DFT results

At the r²SCAN+U level, spiroffite (Mn2O8Te3) shows a unit cell volume of 825.8 Å³ and a number of formula units Z of 4.
According to PBEsol, hexagonal AgC6 (space group P6/mmm) has a unit cell volume (Z = 1) of 93.61 Å³.
At the PBEsol level, orthorhombic FePd2Pt (space group Pmmm) shows a volume of the unit cell of 56.35 Å³, a number of formula units Z of 1 and a volume per atom of 14.09 Å³.
At the r²SCAN+rVV10 level, Be9Si3N10 (space group Pm) shows a volume of the unit cell (Z = 1) of 167.4 Å³.
At the SevenNet-l3i5 (machine-learned potential) level, Cd5S4Se (space group R3m) shows a unit-cell volume (hexagonal axes) of 807.5 Å³, a number of formula units Z of 3 and a volume per atom of 26.92 Å³.
At the HSE06 level, monoclinic BiCsKLaS4 (space group P2/m) shows a unit-cell volume of 242.3 Å³ and a number of atoms in the cell of 8.
At the r²SCAN+rVV10 level, orthorhombic Mg4STe3 (space group Pmn21) shows a volume of the conventional unit cell (16 atoms) of 484.6 Å³.
At the rigid-ion Morse (force field) level, K2NiF4-type distrontium titanate shows a volume of the unit cell (Z = 2) of 193.8 Å³.
At the r2SCAN level, tetragonal Ag2SiTe4Zn (space group I-42m) shows a unit cell volume of 479.4 Å³ and a number of formula units Z of 2.
At the r²SCAN+rVV10 level, SrCaSe2 (space group R-3m) shows a conventional cell volume (hexagonal axes, 12 atoms) of 336.5 Å³.
According to MACE-MPA-0+D3(BJ) (machine-learned potential), triclinic CuC4NH3I (space group P-1) has a unit cell volume of 269.1 Å³ and a number of atoms in the cell of 20.
At the PBEsol level, In4GaAl3P8 (space group P-4m2) shows a cell volume (16 atoms) of 363.5 Å³.
According to LDA, rock-salt rubidium chloride has a cell volume V of 260.4 Å³ and a number of atoms in the cell of 8.
At the PET-MAD-S 1.6 (machine-learned potential) level, orthorhombic AuHgSn8 (space group C222) shows a cell volume (Z = 2) of 528.7 Å³.
At the LDA level, rhombohedral AlAsInP (space group R3m) shows a cell volume (hexagonal axes) of 282.8 Å³ and a number of formula units Z of 3.
According to r2SCAN, tetragonal Mg3RuSc4 (space group P4/mmm) has a volume of the unit cell (8 atoms) of 174.2 Å³.
According to r2SCAN, monoclinic MgO6Sr2Te (space group C2/m) has a volume of the conventional unit cell (Z = 2) of 248.8 Å³.
At the r²SCAN+rVV10 level, monoclinic sodium indium double tungstate (space group P2/c) shows a volume of the unit cell of 291.4 Å³ and a number of formula units Z of 2.
According to PET-OMAD-S (machine-learned potential), orthorhombic Au2PPbSb (space group Amm2) has a volume of the unit cell of 501.9 Å³ and a number of atoms in the cell of 20.
According to HSE06+D3(BJ), V2PtS4Se2 (space group C2/m) has a cell volume (18 atoms) of 315.2 Å³ and a volume per atom of 17.51 Å³.
At the r2SCAN level, triclinic AuTe4Y5 (space group P-1) shows a unit-cell volume of 583.4 Å³, a number of atoms in the cell of 20 and a volume per atom of 29.17 Å³.
According to r2SCAN, tetragonal AlN5Sc4 (space group I4/m) has a unit cell volume of 217.9 Å³ and a number of formula units Z of 2.
At the rev-vdW-DF2 level, trigonal MgPbSe2 (space group P3m1) shows a conventional cell volume of 218.5 Å³, a number of formula units Z of 2 and a volume per atom of 27.31 Å³.
According to PET-MAD-S 1.6 (machine-learned potential), rhombohedral As2B7Bi3Sb2 (space group R3m) has a volume of the unit cell (hexagonal axes, Z = 3) of 749.7 Å³.